First-principles data

HgTe2 in P3221 by HSEsol -> volume of the conventional unit cell (9 atoms) 281.9 Å³
Th6IrCl15 in No. 229 by r²SCAN+rVV10 -> unit-cell volume 1415 Å³, number of formula units Z 2
KLa2Te3 in No. 164 by DFT-r2SCAN -> cell volume 224.2 Å³, number of atoms in the cell 6
CsVAs2Te7 in No. 5 by PET-OMat-S (machine-learned potential) -> volume of the conventional unit cell (22 atoms) 931.3 Å³
Ca2Ag7In12 in No. 174 by DFT-r2SCAN -> volume of the unit cell (21 atoms) 488.9 Å³, volume per atom 23.28 Å³
CoPtF6 in No. 163 by DFT-r2SCAN -> conventional cell volume (Z = 2) 189.7 Å³
L12 NiPt3 in Pm-3m by AM05 -> cell volume (4 atoms) 55.51 Å³
Co2AuS4 in Fd-3m by DFT-r2SCAN -> unit cell volume 902.2 Å³, number of atoms in the cell 56, volume per atom 16.11 Å³
AuIn2 in Fm-3m by optB88-vdW -> cell volume (Z = 4) 302.3 Å³, volume per atom 25.20 Å³
rock-salt AgF in Fm-3m by optB86b-vdW -> volume of the conventional unit cell 119.8 Å³, number of atoms in the cell 8
Hg4P6N12O in I-43m by DFT-r2SCAN -> volume of the unit cell 595.8 Å³, number of atoms in the cell 46
Cu4HfTe4 in P-43m by r²SCAN+rVV10 -> cell volume (9 atoms) 219.2 Å³